Computed values

Within PBEsol+DMFT, TaNiPt (space group Amm2, No. 38) ((1+1) SL) is found to have a Sommerfeld parameter γ of 3.000 mJ/(mol K²).